Simulation summary

Ca on the Mg site in orthorhombic Ca4MgSi2N6 (Fddd, No. 70) (in the growth environment that most promotes this defect) was studied in r²SCAN with HSE06 band edges, where its defect formation energy ΔH_D,q (q = -1, E_F = E_V) equals 4.23 eV, its defect formation energy ΔH_D,q (q = -2, E_F = E_V) equals 8.14 eV and its defect formation energy ΔH_D,q (q = -3, E_F = E_V) equals 12.40 eV.
A Dy substitutional on Ba in orthorhombic Ba(NO3)Cl (Pnma, No. 62) (in equilibrium with the host's decomposition products) was studied in r²SCAN with HSE06 band edges (remark: further charges may be stable), where its defect formation energy ΔH_D,q (q = +1, E_F = E_V) equals 0.59 eV, its defect formation energy ΔH_D,q (q = 0, E_F = E_V) equals 4.29 eV and its defect formation energy ΔH_D,q (q = -1, E_F = E_V) equals 7.79 eV.
A P substitutional on N in h-BN (P63/mmc, No. 194) (in the growth environment that most promotes this defect) was studied in r²SCAN+rVV10 with HSE06 band edges, where its defect formation energy ΔH_D,q (q = +1, E_F = E_V) equals 2.91 eV, its defect formation energy ΔH_D,q (q = 0, E_F = E_V) equals 3.63 eV, its defect formation energy ΔH_D,q (q = -1, E_F = E_V) equals 8.48 eV and its defect formation energy ΔH_D,q (q = -2, E_F = E_V) equals 13.96 eV.
Within r²SCAN with HSE06 band edges, a Ce substitutional on Mg in orthorhombic MgSn2O5 (Cmcm, No. 63) (in the growth environment that most promotes this defect) (remark: further charges may be stable) is found to have a defect formation energy ΔH_D,q (q = +2, E_F = E_V) of -3.76 eV and a defect formation energy ΔH_D,q (q = +1, E_F = E_V) of -0.98 eV.
In on the Te site in orthorhombic ScInTe3 (Cmc21, No. 36) (4a site (0, 0.06, 0.75), most favorable growth conditions for the defect) was studied in r²SCAN+rVV10 with HSE06 band edges (remark: further charges may be stable), where its defect formation energy ΔH_D,q (q = +3, E_F = E_V) equals 1.57 eV, its defect formation energy ΔH_D,q (q = +2, E_F = E_V) equals 1.98 eV, its defect formation energy ΔH_D,q (q = +1, E_F = E_V) equals 1.59 eV, its defect formation energy ΔH_D,q (q = 0, E_F = E_V) equals 2.31 eV and its defect formation energy ΔH_D,q (q = -1, E_F = E_V) equals 2.99 eV.
The Al vacancy in hexagonal Al5C3N (P63/mmc, No. 194) (4f site at (1/3, 2/3, 0.05), at the chemical potential limit minimizing the defect formation energy) was studied in r²SCAN with HSE06 band edges, where its defect formation energy ΔH_D,q (q = -2, E_F = E_V) equals 5.62 eV and its defect formation energy ΔH_D,q (q = -3, E_F = E_V) equals 6.99 eV.
A Mg substitutional on Y in cubic Y(BH4)3 (Fm-3c, No. 226) (in equilibrium with the host's decomposition products) was studied in r²SCAN with HSE06 band edges, where its defect formation energy ΔH_D,q (q = +1, E_F = E_V) equals -0.09 eV and its defect formation energy ΔH_D,q (q = -1, E_F = E_V) equals 6.47 eV.
The N vacancy in orthorhombic CdGeN2 (Pna21, No. 33) (4a site (0.11, 0.16, 0.42), in equilibrium with the host's decomposition products) was studied in r²SCAN with HSE06 band edges (remark: further charges may be stable), where its defect formation energy ΔH_D,q (q = +3, E_F = E_V) equals -1.06 eV, its defect formation energy ΔH_D,q (q = +2, E_F = E_V) equals -0.45 eV, its defect formation energy ΔH_D,q (q = +1, E_F = E_V) equals 0.10 eV and its defect formation energy ΔH_D,q (q = 0, E_F = E_V) equals 2.35 eV.